Task: estimate the SevenNet-0 (machine-learned potential) result for Ge4Hf2O16TiZr (No. 25).
Answer: volume of the unit cell 266.2 Å³ and number of formula units Z 1

Task: estimate the SevenNet-l3i5 (machine-learned potential) result for B3InN4 (No. 156).
Answer: volume of the unit cell 63.98 Å³ and number of atoms in the cell 8

Q: What does optB86b-vdW give for ferroelectric P2S6Sn2?
A: The volume of the unit cell is 456.0 Å³ and the number of formula units Z is 2.

Task: estimate the r2SCAN+rVV10 result for OS3Si (No. 1).
Answer: volume of the unit cell 478.6 Å³ and number of atoms in the cell 20

Task: estimate the PET-OMAD-S (machine-learned potential) result for Ge11Sn (No. 8).
Answer: volume of the unit cell (24 atoms) 570.2 Å³

Q: What does r2SCAN+rVV10 give for GaPSe4 (No. 82)?
A: The volume of the unit cell (12 atoms) is 309.0 Å³ and the volume per atom is 25.75 Å³.

Task: estimate the optB88-vdW result for AlMgRhTi (No. 216).
Answer: volume of the unit cell (16 atoms) 247.4 Å³

Task: estimate the r2SCAN meta-GGA result for infinite-layer NiO2Y (remark: doubtful).
Answer: volume of the unit cell (4 atoms) 46.17 Å³

Task: estimate the r2SCAN+rVV10 result for HNbO4V (No. 9).
Answer: volume of the unit cell 277.5 Å³ and number of atoms in the cell 28

Task: estimate the r2SCAN+rVV10 result for Ir3Rh (No. 139).
Answer: volume of the unit cell (16 atoms) 223.2 Å³

Task: estimate the r2SCAN0 result for BeTe4Zn3 (No. 215).
Answer: volume of the unit cell 214.9 Å³ and number of formula units Z 1

Q: What does HSE06 hybrid DFT give for BaO6V2 (No. 12)?
A: The volume of the unit cell (18 atoms) is 322.4 Å³.